Sc31BaS32 (P4mm, No. 99) by r2SCAN => cell volume (64 atoms) 1158 Å³
ZnPdMn2 (P4/mmm, No. 123) by PBE (remark: not the ground state) => unit cell volume (4 atoms) 58.69 Å³
Sn2Ta (Fddd, No. 70) by PET-MAD-S 1.6 (machine-learned potential) => volume of the unit cell (Z = 16) 1073 Å³
CuGeAsTe (Pmn2_1, No. 31) by r2SCAN => conventional cell volume (8 atoms) 194.8 Å³, volume per atom 24.35 Å³
KCP (Cc, No. 9) by PET-OMat-S (machine-learned potential) (remark: doubtful: it relaxed to a cell whose proportions differ from the given one's by over 8%) => conventional cell volume (12 atoms) 392.7 Å³
ZnMgSi2P4 (P222_1, No. 17) by r²SCAN+rVV10 => cell volume 316.5 Å³, number of formula units Z 2
Ca2CuB (R3m) by SevenNet-l3i5 (machine-learned potential) => volume of the unit cell (hexagonal axes, 12 atoms) 275.8 Å³, volume per atom 22.98 Å³
SrPdF6 (R-3) by r2SCAN => cell volume V (hexagonal axes, 24 atoms) 364.8 Å³, volume per atom 15.20 Å³
inverse perovskite SnCa3O by rMS-RPBEl => unit cell volume (Z = 1) 117.8 Å³
ZnCl2 (I-42d) by r2SCAN => cell volume V 303.2 Å³, number of atoms in the cell 12
TaAl (P213) by r2SCAN => unit cell volume 137.0 Å³, number of formula units Z 4
HfZnF6 (R-3, No. 148) by r²SCAN+rVV10 => unit cell volume (hexagonal axes, Z = 3) 319.2 Å³, volume per atom 13.30 Å³
Au17GaAl18S36 (P-6m2) by B3LYP => unit-cell volume 1473 Å³, number of atoms in the cell 72
CsHBr2 (Pnma, No. 62) by r²SCAN+rVV10 => unit cell volume (Z = 4) 493.3 Å³
AuInSb2 (Pmm2, No. 25) by PET-OMAD-S (machine-learned potential) => conventional cell volume 97.32 Å³, number of atoms in the cell 4
ZnHg2STe2 (I-4m2, No. 119) by r²SCAN+D3(BJ)-ATM => volume of the conventional unit cell 353.7 Å³, number of atoms in the cell 12